rev-vdW-DF2 run on hafnium tin sulfide HfSnS4 (space group P3m1), (0001) plane strained biaxially by +1.5% finished: energy relative to the unstrained cell = 4.712 meV/atom, mean in-plane stress, positive in tension = 2.170 GPa
SevenNet-l3i5 (machine-learned potential) run on lead scandium ruthenium oxide PbSc2RuO6 (space group R3), +2% biaxial (0001) strain at constant perpendicular cell length finished: energy relative to the unstrained cell = 10.65 meV/atom, mean in-plane stress, positive in tension = 6.314 GPa
r2SCAN+D3(BJ) run on titanium trisulfide (TiS3) (space group Cmcm), (010) plane strained biaxially by -0.75% finished: energy relative to the unstrained cell = 1.083 meV/atom, mean in-plane stress, positive in tension = -1.257 GPa
PET-MAD-S 1.6+D3(BJ) (machine-learned potential) run on ThO2 (space group Fm-3m), -2.25% uniaxial strain along [111] finished: energy relative to the unstrained cell = 3.393 meV/atom, uniaxial stress, positive in tension = -3.069 GPa
rigid-ion Morse (force field) run on Sn3GeO8 (space group Immm), -0.8% biaxial strain in the (001) plane finished: energy relative to the unstrained cell = 2.610 meV/atom, mean in-plane stress, positive in tension = -4.702 GPa
r2SCAN run on SnGeSi4 (space group I-4m2), -2.25% biaxial strain in the (001) plane, other dimensions held finished: energy relative to the unstrained cell = 14.47 meV/atom, mean in-plane stress, positive in tension = -4.699 GPa
PET-OMat-S (machine-learned potential) run on HfIr3 (space group Pm-3m), +0.75% shear strain between [001] and [110] finished: energy relative to the unstrained cell = 0.553 meV/atom, shear stress = 1.512 GPa
PET-MAD-S 1.6+D3(BJ) (machine-learned potential) run on ordered Mg0.6Zn0.3Hg0.1S0.2Te0.8 (space group Cm), +2% biaxial (100) strain at constant perpendicular cell length finished: energy relative to the unstrained cell = 6.513 meV/atom, mean in-plane stress, positive in tension = 1.503 GPa
r2SCAN run on barium monoaluminate (BaAl2O4) (space group P6_322), +3% [0001] uniaxial strain, lateral dimensions fixed finished: energy relative to the unstrained cell = 8.389 meV/atom, uniaxial stress, positive in tension = 6.357 GPa
HSE06 run on LaY2O4 (space group Cmcm), -1.5% biaxial strain in the (001) plane finished: energy relative to the unstrained cell = 5.948 meV/atom, mean in-plane stress, positive in tension = -4.296 GPa
PET-MAD-S 1.6 (machine-learned potential) run on GaAlO2 (space group R-3m), -1.2% uniaxial strain along [1-100] finished: energy relative to the unstrained cell = 1.527 meV/atom, uniaxial stress, positive in tension = -4.108 GPa
PBEsol+U run on Cu3N (space group Pm-3m), +1.5% biaxial strain in the (001) plane finished: energy relative to the unstrained cell = 5.135 meV/atom, mean in-plane stress, positive in tension = 4.129 GPa
PBEsol run on intermetallic MnFe2Pd2Ni7 (space group Pmm2), (001) plane strained biaxially by -3% (remark: doubtful) finished: energy relative to the unstrained cell = 19.09 meV/atom
GFN1-xTB (tight binding) run on wurtzite aluminum arsenide (space group P6_3mc), +1.2% uniaxial deformation along [0001] finished: energy relative to the unstrained cell = 1.123 meV/atom, uniaxial stress, positive in tension = 1.379 GPa
SOGGA run on zinc(II) selenide (ZnSe), -3% uniaxial deformation along [001] finished: energy relative to the unstrained cell = 3.129 meV/atom, uniaxial stress, positive in tension = -1.341 GPa
r2SCAN run on sodium lithium tantalum sulfide Na2LiTaS4 (space group P-42m), -1% uniaxial deformation along [100] finished: energy relative to the unstrained cell = 0.290 meV/atom, uniaxial stress, positive in tension = -0.260 GPa
SevenNet-l3i5 (machine-learned potential) run on PuGa2 (space group P6/mmm), +2.25% biaxial strain in the (11-20) plane finished: energy relative to the unstrained cell = 10.28 meV/atom, mean in-plane stress, positive in tension = 3.407 GPa
PBEsol run on cadmium germanium phosphide chalcopyrite, +1% biaxial (001) strain at constant perpendicular cell length finished: energy relative to the unstrained cell = 2.230 meV/atom, mean in-plane stress, positive in tension = 1.579 GPa
PET-OMAD-S (machine-learned potential) run on NbCo2Cu (space group Fm-3m), -1.5% biaxial strain in the (001) plane finished: energy relative to the unstrained cell = -0.982 meV/atom, mean in-plane stress, positive in tension = 1.078 GPa
rev-vdW-DF2 run on Sc2CI2 (space group P-3m1), -1.5% biaxial strain in the (0001) plane, other dimensions held finished: energy relative to the unstrained cell = 5.373 meV/atom, mean in-plane stress, positive in tension = -2.557 GPa
PET-OMAD-S (machine-learned potential) run on Zr4Pt4SnGeSi2 (space group Pm), -2.4% uniaxial strain along [001] finished: energy relative to the unstrained cell = 5.871 meV/atom, uniaxial stress, positive in tension = -4.054 GPa
r2SCAN+D3(BJ)-ATM run on SrSb4O6Br2 (space group I4/mmm), (001) plane strained biaxially by +0.75% finished: energy relative to the unstrained cell = 1.199 meV/atom, mean in-plane stress, positive in tension = 1.424 GPa
r2SCAN+SOC run on hafnium tin oxide HfSnO4 (space group C2/c), (100) plane strained biaxially by +1.5% finished: energy relative to the unstrained cell = 6.473 meV/atom, mean in-plane stress, positive in tension = 5.925 GPa
MACE-MPA-0 (machine-learned potential) run on RuGa2 (space group Fddd), +1.5% biaxial strain in the (001) plane finished: energy relative to the unstrained cell = 4.763 meV/atom, mean in-plane stress, positive in tension = 3.433 GPa
PBEsol run on ordered Mg0.25Cd0.25Zn0.5O (space group Pm), (010) plane strained biaxially by -1% finished: energy relative to the unstrained cell = 1.422 meV/atom, mean in-plane stress, positive in tension = -1.554 GPa
MACE-MPA-0 (machine-learned potential) run on Ca3SiO (space group Pnma), -2.25% uniaxial deformation along [100] finished: energy relative to the unstrained cell = 3.698 meV/atom, uniaxial stress, positive in tension = -2.448 GPa
rVV10 run on Ga6Se5S (space group P3m1), +2.4% uniaxial deformation along [1-100] finished: energy relative to the unstrained cell = 3.408 meV/atom, uniaxial stress, positive in tension = 1.804 GPa
r2SCAN run on β-HgS (space group F-43m), -0.5% uniaxial strain along [001] finished: energy relative to the unstrained cell = 0.036 meV/atom, uniaxial stress, positive in tension = -0.094 GPa
PBEsol run on CaSeO3 (space group P21/c), +1.5% biaxial strain in the (010) plane, other dimensions held finished: energy relative to the unstrained cell = 1.974 meV/atom, mean in-plane stress, positive in tension = 1.811 GPa
HSE06 run on Sr2PtAl (space group R3m), +2.4% biaxial strain in the (0001) plane (remark: doubtful) finished: energy relative to the unstrained cell = 10.16 meV/atom
SevenNet-l3i5 (machine-learned potential) run on La2BiO2 (space group I4/mmm), +0.8% biaxial strain in the (001) plane finished: energy relative to the unstrained cell = 0.959 meV/atom, mean in-plane stress, positive in tension = 0.811 GPa
MACE-MPA-0 (machine-learned potential) run on lithium hexafluorostannate (Li2SnF6) (space group P321), (10-10) plane strained biaxially by +2% finished: energy relative to the unstrained cell = 1.446 meV/atom, mean in-plane stress, positive in tension = 0.587 GPa